Q: What does perturbation theory (r2SCAN) give for HgZn2Se3 [Imm2] (temperature: 300, bands: hse06, carriers: holes, doping: 19)?
A: The high-frequency dielectric constant used as input to AMSET is 7.9.

Task: estimate the perturbation theory (r2SCAN) result for half-Heusler ZrRuTe (temperature: 900, bands: hse06, carriers: holes, doping: 19).
Answer: high-frequency dielectric constant used as input to AMSET 15.7